VCoB2 (Pnma); r2SCAN meta-GGA; transport spin polarisation P_t (negative for minority spin): 0.0 %; minimum plasma energy ħω_p over all directions: 1.77 eV; ω_p (maximum over directions): 2.33 eV; resistivity–mean free path product: 19.1 10⁻¹⁶ Ω m²; ρλ figure of merit along the optimum axis: 15.8 10⁻¹⁶ Ω m²; product of bulk resistivity and mean free path along the least favourable axis: 27.0 10⁻¹⁶ Ω m²
Nb3Pt (Cm, monoclinic); r2SCAN meta-GGA; transport spin polarisation P_t (negative for minority spin): 0.0 %; minimum plasma energy ħω_p over all directions: 1.82 eV; ω_p (maximum over directions): 2.45 eV; resistivity–mean free path product: 24.1 10⁻¹⁶ Ω m²; ρλ figure of merit along the optimum axis: 18.5 10⁻¹⁶ Ω m²; product of bulk resistivity and mean free path along the least favourable axis: 28.8 10⁻¹⁶ Ω m²
LaPdSnH2 (P6_3/mmc, hexagonal); r2SCAN+rVV10; transport spin polarisation P_t (negative for minority spin): 0.0 %; root-mean-square Fermi speed ⟨v_F²⟩^(1/2): 6.41 10⁵ m/s; minimum plasma energy ħω_p over all directions: 3.60 eV; resistivity–mean free path product: 18.0 10⁻¹⁶ Ω m²; ρλ figure of merit along the optimum axis: 12.4 10⁻¹⁶ Ω m²; product of bulk resistivity and mean free path along the least favourable axis: 23.3 10⁻¹⁶ Ω m²
Ta2Ni3P3 (Amm2, orthorhombic); DFT (PBEsol); transport spin polarisation P_t (negative for minority spin): 0.0 %
AcCuBi2 (P4/nmm); r2SCAN+rVV10; transport spin polarisation P_t (negative for minority spin): 0.0 %; root-mean-square Fermi speed ⟨v_F²⟩^(1/2): 10.13 10⁵ m/s; minimum plasma energy ħω_p over all directions: 1.91 eV; resistivity–mean free path product: 22.3 10⁻¹⁶ Ω m²; ρλ figure of merit along the optimum axis: 16.5 10⁻¹⁶ Ω m²; product of bulk resistivity and mean free path along the least favourable axis: 76.9 10⁻¹⁶ Ω m²
TaIr (P4/mmm, tetragonal); r2SCAN meta-GGA; transport spin polarisation P_t (negative for minority spin): 0.0 %; minimum plasma energy ħω_p over all directions: 7.63 eV; ω_p (maximum over directions): 7.67 eV; resistivity–mean free path product: 6.4 10⁻¹⁶ Ω m²; ρλ figure of merit along the optimum axis: 6.3 10⁻¹⁶ Ω m²; product of bulk resistivity and mean free path along the least favourable axis: 6.8 10⁻¹⁶ Ω m²
VFe4Al8 (I4/mmm, tetragonal); r2SCAN meta-GGA; transport spin polarisation P_t (negative for minority spin): 36 %
LiNbPd6 (P4/mmm); r2SCAN meta-GGA; transport spin polarisation P_t (negative for minority spin): 0.0 %; minimum plasma energy ħω_p over all directions: 3.19 eV; ω_p (maximum over directions): 4.22 eV; resistivity–mean free path product: 12.8 10⁻¹⁶ Ω m²; ρλ figure of merit along the optimum axis: 12.1 10⁻¹⁶ Ω m²; product of bulk resistivity and mean free path along the least favourable axis: 14.8 10⁻¹⁶ Ω m²